With PBEsol+DMFT, we obtain for hexagonal Co3N a linear specific heat coefficient γ of 41.68 mJ/(mol K²).

Calculations on BiIrO4 (C2/c, #15) with r2SCAN yield a molar heat capacity at constant volume at 50 K of 23.4 J/(mol K), a molar heat capacity at constant volume at 100 K of 52.2 J/(mol K), a molar heat capacity at constant volume at 200 K of 94.2 J/(mol K), a molar heat capacity at constant volume at 298 K of 116.4 J/(mol K), a molar heat capacity at constant volume at 600 K of 139.2 J/(mol K) and a molar heat capacity at constant volume at 1000 K of 145.8 J/(mol K).

With PBEsol+DMFT, we obtain for K2TiRuC6 (Fm-3m, #225) (using the K2TiRuO6 cell parameters) a linear specific heat coefficient γ of 10.15 mJ/(mol K²).

With r2SCAN+rVV10, we obtain for Y6Ge2BiSe3 (C2/m, #12) an E_hull of 37 meV/atom, a cohesive energy E_c of 5.37 eV/atom, an electronic DOS g(E_F) of 0.19 per eV per atom, a Sommerfeld parameter γ from the bare DOS at E_F of 5.3 mJ/(mol K²), a density ρ of 6.05 g/cc and a formation enthalpy with spin-orbit coupling of -1.626 eV/atom.

With r2SCAN+U, we obtain for Ba3FeSn2O9 (P-3m1) an E_hull of 43 meV/atom, an electronic DOS g(E_F) of 0.08 per eV per atom, a Sommerfeld parameter γ from the bare DOS at E_F of 2.9 mJ/(mol K²), a density ρ of 6.92 g/cc and a formation enthalpy with spin-orbit coupling of -2.390 eV/atom.

Calculations on monoclinic Ga2S3 with a learned potential, harmonic, on a structure that the potential relaxed and DFT didn't yield a MLIP ratio of the top to the bottom of the first phonon gap (1 if gapless) of 1.31, an E_ZP (ML potential) of 44.0 meV/atom and a vibrational entropy at 298 K by a learned potential of 138.5 J/(mol K). When it is measured, the standard entropy is 139.75 J/(mol K) (298 K).

Calculations on Ce4ON3 (Cmmm, #65) with r2SCAN yield an E_hull of 0.0 meV/atom, a cohesive energy E_c of 6.22 eV/atom, an electronic DOS g(E_F) of 0.53 per eV per atom, a Sommerfeld parameter γ from the bare DOS at E_F of 10.00 mJ/(mol K²) and a density ρ of 7.87 g/cc.

Calculations on Rb2UPuS4 (P2/m, #10) with r2SCAN+rVV10 yield a cohesive energy E_c of 4.82 eV/atom, an electronic DOS g(E_F) of 0.33 per eV per atom, a Sommerfeld parameter γ from the bare DOS at E_F of 6.24 mJ/(mol K²), a density ρ of 5.70 g/cc and a formation enthalpy with spin-orbit coupling of -1.837 eV/atom.